Simulation summary

formula; symmetry; system; method; remark; result
Ba6BiP3; P21/m; electrons; r2SCAN+SOC; The undoped crystal's own electrons and holes change the coefficient by 10 μV/K or more up to 10¹⁸ per cm³ at 600 K and up to 10¹⁹ at 900 K, and the second set's often at heavier doping and lower temperature too. Those values, of which some even have their sign reversed, hang on the gap, and on giving electrons and holes the same relaxation time. r2SCAN usually makes a gap too narrow. HSE06 gives these bands a gap of 0.78 eV; "highest power factor over relaxation time (300 K) 7.6 ×10¹⁰ W/(m K² s); highest power factor over relaxation time (600 K) 13 ×10¹⁰ W/(m K² s); highest power factor over relaxation time (900 K) 14 ×10¹⁰ W/(m K² s)"
Zr2Ni2InBi; I-42d; electrons; HSE06+SOC; -; "highest power factor over relaxation time (300 K) 13 ×10¹⁰ W/(m K² s); highest power factor over relaxation time (600 K) 32 ×10¹⁰ W/(m K² s); highest power factor over relaxation time (900 K) 53 ×10¹⁰ W/(m K² s)"
Cs2BeF4; Pnma; electrons; HSE06+SOC; -; "highest power factor over relaxation time (300 K) 2.8 ×10¹⁰ W/(m K² s); highest power factor over relaxation time (600 K) 7.7 ×10¹⁰ W/(m K² s); highest power factor over relaxation time (900 K) 14 ×10¹⁰ W/(m K² s)"
Cs2LiVO4; Cmc21; electrons; HSE06+SOC; The electrons are so heavy that they may hop rather than move in bands, which the calculation assumes; "highest power factor over relaxation time (300 K) 7.5 ×10¹⁰ W/(m K² s); highest power factor over relaxation time (600 K) 7.9 ×10¹⁰ W/(m K² s); highest power factor over relaxation time (900 K) 6.8 ×10¹⁰ W/(m K² s)"
BaNbF7; P21/m; electrons; HSE06+SOC; The electrons are so heavy that they may hop rather than move in bands, which the calculation assumes; "highest power factor over relaxation time (300 K) 4.6 ×10¹⁰ W/(m K² s); highest power factor over relaxation time (600 K) 3.2 ×10¹⁰ W/(m K² s); highest power factor over relaxation time (900 K) 2.3 ×10¹⁰ W/(m K² s)"
wurtzite-stannite Cu2HgSiS4; -; electrons; r2SCAN+SOC; The undoped crystal's own electrons and holes change the coefficient by 10 μV/K or more up to 10¹⁸ per cm³ at 900 K, and the second set's often at heavier doping and lower temperature too. Those values hang on the gap, and on giving electrons and holes the same relaxation time. r2SCAN usually makes a gap too narrow. HSE06 gives these bands a gap of 1.64 eV; "highest power factor over relaxation time (with a coefficient of at least 100 microvolt per K, 300 K) 1.8 ×10¹⁰ W/(m K² s); highest power factor over relaxation time (with a coefficient of at least 100 microvolt per K, 600 K) 5.2 ×10¹⁰ W/(m K² s)"
NbP2; C2/m; electrons; HSE06+SOC; -; "highest power factor over relaxation time (300 K) 5.9 ×10¹⁰ W/(m K² s); highest power factor over relaxation time (600 K) 18 ×10¹⁰ W/(m K² s); highest power factor over relaxation time (900 K) 32 ×10¹⁰ W/(m K² s)"
Cu3NbO4; I-42m; electrons; r2SCAN+SOC; The undoped crystal's own electrons and holes change the coefficient by 10 μV/K or more up to 10¹⁹ per cm³ at 300 K, up to 10²⁰ at 600 K and up to 10²⁰ at 900 K, and the second set's often at heavier doping and lower temperature too. Those values hang on the overlap, and on giving electrons and holes the same relaxation time. r2SCAN can close a real gap. HSE06 gives these bands a gap of 1.35 eV; "highest power factor over relaxation time (300 K) 2.3 ×10¹⁰ W/(m K² s); highest power factor over relaxation time (600 K) 6.8 ×10¹⁰ W/(m K² s); highest power factor over relaxation time (900 K) 13 ×10¹⁰ W/(m K² s)"
CaAlSiO4F; C2/c; electrons; r2SCAN+SOC; -; "highest power factor over relaxation time (300 K) 2.9 ×10¹⁰ W/(m K² s); highest power factor over relaxation time (600 K) 8.1 ×10¹⁰ W/(m K² s); highest power factor over relaxation time (900 K) 15 ×10¹⁰ W/(m K² s)"
Be2TeSe; P-4m2; holes; r2SCAN+SOC; -; "highest power factor over relaxation time (300 K) 5.6 ×10¹⁰ W/(m K² s); highest power factor over relaxation time (600 K) 20 ×10¹⁰ W/(m K² s); highest power factor over relaxation time (900 K) 44 ×10¹⁰ W/(m K² s)"
CaSb2F12; P-1; electrons; r2SCAN+SOC; -; "highest power factor over relaxation time (300 K) 3.8 ×10¹⁰ W/(m K² s); highest power factor over relaxation time (600 K) 10 ×10¹⁰ W/(m K² s); highest power factor over relaxation time (900 K) 16 ×10¹⁰ W/(m K² s)"
Nb2Co2InSb; I-42d; holes; r2SCAN+SOC; The undoped crystal's own electrons and holes change the coefficient by 10 μV/K or more up to 10¹⁹ per cm³ at 900 K, and the second set's often at heavier doping and lower temperature too. Those values hang on the gap, and on giving electrons and holes the same relaxation time. HSE06 gives these bands a gap of 0.89 eV; "highest power factor over relaxation time (300 K) 8.8 ×10¹⁰ W/(m K² s); highest power factor over relaxation time (600 K) 28 ×10¹⁰ W/(m K² s); highest power factor over relaxation time (900 K) 45 ×10¹⁰ W/(m K² s)"
ordered SnSe0.25S0.75; Pm; holes; HSE06+SOC; -; highest power factor over relaxation time (with a coefficient of at least 100 microvolt per K, 600 K) 11 ×10¹⁰ W/(m K² s)
BaSe2; C2/c; holes; r2SCAN+SOC; The undoped crystal's own electrons and holes change the coefficient by 10 μV/K or more up to 10¹⁹ per cm³ at 900 K, and the second set's often at heavier doping and lower temperature too. Those values, of which some even have their sign reversed, hang on the gap, and on giving electrons and holes the same relaxation time. r2SCAN usually makes a gap too narrow. HSE06 gives these bands a gap of 1.58 eV; highest power factor over relaxation time (900 K) 34 ×10¹⁰ W/(m K² s)
ordered BaTe0.5Se2.5; Cm; electrons; HSE06+SOC; -; "highest power factor over relaxation time (with a coefficient of at least 100 microvolt per K, 300 K) 4.6 ×10¹⁰ W/(m K² s); highest power factor over relaxation time (with a coefficient of at least 100 microvolt per K, 600 K) 54 ×10¹⁰ W/(m K² s)"
pyrite-type MgSe2; -; electrons; r2SCAN+SOC; -; "highest power factor over relaxation time (300 K) 28 ×10¹⁰ W/(m K² s); highest power factor over relaxation time (600 K) 46 ×10¹⁰ W/(m K² s); highest power factor over relaxation time (900 K) 54 ×10¹⁰ W/(m K² s)"
TlHP2O7; P21/c; electrons; HSE06+SOC; -; "highest power factor over relaxation time (300 K) 3.0 ×10¹⁰ W/(m K² s); highest power factor over relaxation time (600 K) 8.3 ×10¹⁰ W/(m K² s); highest power factor over relaxation time (900 K) 14 ×10¹⁰ W/(m K² s)"
X2-Sc2SiO5; C2/c; holes; r2SCAN+SOC; -; "highest power factor over relaxation time (300 K) 11 ×10¹⁰ W/(m K² s); highest power factor over relaxation time (600 K) 12 ×10¹⁰ W/(m K² s)"
Hg2CdS3; Cmc21; holes; HSE06+SOC; -; "highest power factor over relaxation time (300 K) 8.9 ×10¹⁰ W/(m K² s); highest power factor over relaxation time (600 K) 28 ×10¹⁰ W/(m K² s); highest power factor over relaxation time (900 K) 50 ×10¹⁰ W/(m K² s)"
Sn2Nb2O7; C2/m; holes; HSE06+SOC; -; "highest power factor over relaxation time (300 K) 6.3 ×10¹⁰ W/(m K² s); highest power factor over relaxation time (600 K) 17 ×10¹⁰ W/(m K² s); highest power factor over relaxation time (900 K) 29 ×10¹⁰ W/(m K² s)"
AsSe2; C2/m; holes; HSE06+SOC; -; "highest power factor over relaxation time (300 K) 12 ×10¹⁰ W/(m K² s); highest power factor over relaxation time (600 K) 30 ×10¹⁰ W/(m K² s); highest power factor over relaxation time (900 K) 55 ×10¹⁰ W/(m K² s)"
SnSbBS4; P21; electrons; HSE06+SOC; -; "highest power factor over relaxation time (300 K) 11 ×10¹⁰ W/(m K² s); highest power factor over relaxation time (600 K) 31 ×10¹⁰ W/(m K² s); highest power factor over relaxation time (900 K) 45 ×10¹⁰ W/(m K² s)"
ordered MgSe0.75S0.25; Pm-3m; electrons; HSE06+SOC; -; "highest power factor over relaxation time (300 K) 4.8 ×10¹⁰ W/(m K² s); highest power factor over relaxation time (600 K) 16 ×10¹⁰ W/(m K² s); highest power factor over relaxation time (900 K) 32 ×10¹⁰ W/(m K² s)"
HgP2; R3m; holes; HSE06+SOC; -; "highest power factor over relaxation time (300 K) 62 ×10¹⁰ W/(m K² s); highest power factor over relaxation time (600 K) 150 ×10¹⁰ W/(m K² s); highest power factor over relaxation time (900 K) 220 ×10¹⁰ W/(m K² s)"
BaAg2GeSe3S; P1; electrons; r2SCAN+SOC; The undoped crystal's own electrons and holes change the coefficient by 10 μV/K or more up to 10¹⁹ per cm³ at 900 K, and the second set's often at heavier doping and lower temperature too. Those values hang on the gap, and on giving electrons and holes the same relaxation time. r2SCAN usually makes a gap too narrow. HSE06 gives these bands a gap of 1.13 eV; "highest power factor over relaxation time (300 K) 5.4 ×10¹⁰ W/(m K² s); highest power factor over relaxation time (600 K) 15 ×10¹⁰ W/(m K² s); highest power factor over relaxation time (900 K) 25 ×10¹⁰ W/(m K² s)"
CuIn2AsTe2; I-4m2; holes; HSE06+SOC; -; "highest power factor over relaxation time (600 K) 15 ×10¹⁰ W/(m K² s); highest power factor over relaxation time (900 K) 28 ×10¹⁰ W/(m K² s)"
Y6WO12; R-3; holes; HSE06+SOC; -; "highest power factor over relaxation time (300 K) 19 ×10¹⁰ W/(m K² s); highest power factor over relaxation time (600 K) 22 ×10¹⁰ W/(m K² s); highest power factor over relaxation time (900 K) 21 ×10¹⁰ W/(m K² s)"
ScAlSe3; Ama2; holes; r2SCAN+SOC; -; "highest power factor over relaxation time (300 K) 5.1 ×10¹⁰ W/(m K² s); highest power factor over relaxation time (600 K) 10 ×10¹⁰ W/(m K² s); highest power factor over relaxation time (900 K) 16 ×10¹⁰ W/(m K² s)"
ordered W0.875Mo0.125Se2; P-6m2; holes; HSE06+SOC; -; "highest power factor over relaxation time (300 K) 8.0 ×10¹⁰ W/(m K² s); highest power factor over relaxation time (600 K) 22 ×10¹⁰ W/(m K² s); highest power factor over relaxation time (900 K) 34 ×10¹⁰ W/(m K² s)"
Sr2ZnMoO6; I4/m; holes; r2SCAN+SOC; -; "highest power factor over relaxation time (300 K) 54 ×10¹⁰ W/(m K² s); highest power factor over relaxation time (600 K) 91 ×10¹⁰ W/(m K² s); highest power factor over relaxation time (900 K) 100 ×10¹⁰ W/(m K² s)"
Ba3SrSb2O9; P-1; holes; HSE06+SOC; The holes are so heavy that they may hop rather than move in bands, which the calculation assumes; highest power factor over relaxation time (300 K) 5.7 ×10¹⁰ W/(m K² s)
Al6(BO3)5F3; P63/m; holes; r2SCAN+SOC; The holes are so heavy that they may hop rather than move in bands, which the calculation assumes; highest power factor over relaxation time (300 K) 9.3 ×10¹⁰ W/(m K² s)